Calculated properties

Q: What does PET-MAD-S 1.6+D3(BJ) (machine-learned potential) give for Ir4SeS3F4 [R3m, #160]?
A: The elastic stiffness constant C44 is 5.42 GPa, the highest Γ-point phonon frequency of the simulation cell is 422.2 cm-1, the enthalpy of mixing ΔH_mix from the R3m end members IrSF and IrSeF is -1.039 meV per atom and the Voigt-Reuss-Hill Poisson ratio ν_VRH is 0.328.